Calculated properties

With OFR2, we obtain for tetragonal SnCuNi₂ in P4/mmm a cell volume V (4 atoms) of 51.28 Å³ and a volume per atom of 12.82 Å³.